Calculated properties

PdGa2F8 (#12) by vdW-DF3-opt1 (remark: doubtful: it includes the strain energy of another functional's geometry) → formation energy per atom -2.04 eV atom⁻¹